At the DFT-r2SCAN level, LuAg(CO$_{3}$)$_{2}$ (C2/c) shows a valence-band hole effective mass at an angle of 9° to the reciprocal axis c* of 8.1 m0, an effective mass of holes at 9° to the a-axis of 16 m0 and a m$_{h}$* (∥ b) of 21 m0.
According to DFT-r2SCAN, intermetallic Pt$_{4}$Cu$_{5}$Al (P$\bar{1}$) has an average Bader charge of Pt of -0.85 e, an average Bader charge of Cu of 0.26 e and an average Bader charge of Al of 2.13 e.
At the DFT-r2SCAN level, the (110) surface of V6GeSb (Pm-3) (ending in half a plane of GeSb over 2 V) shows a tensile surface stress τ averaged over in-plane directions of 3.1 N/m.
According to r2SCAN+U, the titanium vanadium oxide TiV$_{4}$O$_{5}$ (I4/m) has a net magnetic moment μ of 0.00 μB per atom.
According to DFT-r2SCAN, Ca3V2O8 (C2/m) has a volume of 12.9 Å³/atom.
According to DFT-PBEsol, Cd$_{2}$Sn$_{2}$SSe$_{2}$Te (Pmm2) (on the lattice of Sn2Pb2SSe2Te) has a frequency of the lowest Γ-point optical mode (negative values denote imaginary frequencies) of -69.48 cm^-1.
According to DFT-r2SCAN, intermetallic V$_{2}$MoAl (P4/mmm) has a real part of the dielectric constant at a wavelength of 633 nm of -0.90 and an optical dielectric constant (imaginary part, 633 nm) of 38.
According to r2SCAN+rVV10, CsZr$_{4}$Si$_{4}$Te$_{4}$ (Cmmm) has a mass per unit volume of 5.34 g/cm³, a decomposition energy ΔE$_{d}$ (compound minus competing phases) of -12 meV/atom, a crystal binding energy relative to isolated atoms of 5.14 eV atom⁻¹ and an electronic density of states at the Fermi level N(E$_{F}$) of 0.26 per eV per atom.
At the PET-MAD-S 1.6 (machine-learned potential) level, BaLaS$_{2}$F (P4/nmm) shows a frequency of the lowest Γ-point optical mode (negative values denote imaginary frequencies) of 25.34 cm^-1.
At the revM06 level, Fr2NbSeBr5 (I4mm) shows a calculated band gap E$_{g}$ of 4.11 eV.
According to DFT-HSE06, ZnTeO$_{4}$ (I4$_{1}$md) has a calculated direct band gap of 1.57 eV and a calculated electronic band gap E$_{g}$ with SOC included of 1.24 eV.
At the rSCAN level, intermetallic MgHfRuPt (F$\bar{4}$3m) shows a formation energy per atom of -0.81 eV atom⁻¹.
According to DFT-r2SCAN, the (10$\bar{1}$2) face of titanium platinum carbide Ti$_{3}$PtC$_{2}$ (P6$_{3}$/mmc) has a work function φ of 3.59 eV.
At the r2SCAN+U and HSE06 level, the silver chromium fluoride Ag$_{2}$CrF$_{8}$ (P$\bar{1}$) (remark: has imaginary modes) shows an ion-clamped dielectric constant of 4.12, a refraction index of 2.03, a n$_{max}$ − n$_{min}$ of 0.682, a sub-gap reflectivity R of 0.116, a clamped-ion polarisability of 17.0 Å³ per formula unit and an ω$_{LO}$,max of 719 cm^-1.
According to DFT-r2SCAN, the cerium tin sulfide Ce$_{2}$SnS$_{5}$ (Pbam) has a d ln μ/d ln V of the magnetic moment μ of 0.19 and a hydrostatic bulk modulus of 72.9 GPa.
At the r2SCAN+U level, the manganese aluminum fluoride MnAlF$_{5}$ (C2/c) (at 300 K) shows a median v$_{g}$ of heat-carrying phonons along the κ$_{max}$ direction of 2.3 km/s and a median phonon scattering time for heat-carrying modes in the direction of best heat conduction of 0.57 ps.